Simulation summary

Q: What does DFT-HSE06 give for Sn2PbGeSe2Te2 (space group #6) (-1.6% (001) biaxial strain)?
A: The calculated minimum direct band gap is 0.646 eV.

Q: What does DFT-r2SCAN give for Ag10Si4O13 (space group #2)?
A: The minimum Si–O interatomic distance is 1.60 Å and the minimum Ag–O interatomic distance is 2.16 Å.

Q: What does SCAN+rVV10 give for a neutral Sn interstitial in Fe3Sn4 (space group C2/m) (28-atom cell)?
A: The density of states N(E) averaged over approximately EF ± 0.4 eV is 0.475 states/eV per atom, the spin polarization around the Fermi energy is -4.09 %, the total magnetic moment per cell is 1.535 Bohr magnetons and the largest on-site spin moment is 2.462 Bohr magnetons.

Q: What does DFT-HSE06 give for K2BiHgO4 (space group #5)?
A: The calculated band gap is 1.71 eV.